{"formula": "K2MnGeF6", "sg": "R-3", "case": "+1% biaxial strain in the (0001) plane", "xc": "evGW0@r2SCAN", "computed band gap [eV]": 5.6}
{"formula": "Y3Sc2AlN6", "sg": "Cmmm", "xc": "hybrid DFT (HSE06)", "computed band gap [eV]": 1.3}
{"formula": "BaPd2S4", "sg": "P21/m, No. 11", "xc": "hybrid DFT (HSE06)", "computed band gap [eV]": 1.8}
{"formula": "C5H4CdN10", "sg": "P-1, No. 2", "xc": "r2SCAN+rVV10", "computed band gap [eV]": 2.7}
{"formula": "Sm5Ag11In4", "sg": "I4/m, No. 87", "xc": "DFT (r2SCAN)", "remark": "4f levels left out", "computed band gap [eV]": 0.0}
{"formula": "Mg4Mn4Si3Ge", "sg": "I4mm", "case": "+1.5% uniaxial strain along [110]", "xc": "hybrid DFT (HSE06)", "remark": "not the ground state", "computed band gap [eV]": 0.0}
{"formula": "NiPd2O2(SeO4)", "sg": "C2/c, No. 15", "xc": "hybrid DFT (HSE06)", "computed band gap [eV]": 1.0}
{"formula": "GeSi3C6", "sg": "Cm, No. 8", "xc": "hybrid DFT (HSE06)", "computed band gap [eV]": 0.0}